First-principles data

According to r2SCAN+rVV10, triclinic CePdCl<sub>6</sub> (P-1, no. 2) has an effective electron mass along a direction 12° from [010] of 3.8 mₑ and an effective electron mass at 12° to the a direction of 5.4 mₑ.
According to r2SCAN+rVV10, CsTl2ClF2 (P21/m) has an electron effective mass along [010] of 0.60 mₑ, an effective electron mass m*<sub>e</sub> (∥ [10−1]) of 0.96 mₑ and an electron m* at 4° relative to [101] of 2.2 mₑ.
At the DFT-r2SCAN level, rhombohedral Bi<sub>3</sub>InO<sub>6</sub> (R-3, no. 148) shows an effective mass of conduction electrons within the a–b plane of 0.95 mₑ and a m<sub>e</sub>*[001] of 2.4 mₑ.
At the DFT-r2SCAN level, rhombohedral Pb<sub>8</sub>Y<sub>6</sub>OF<sub>32</sub> (R-3, no. 148) shows an effective mass of conduction electrons within the a–b plane of 5.9 mₑ and a m<sub>e</sub>*[001] of 13 mₑ.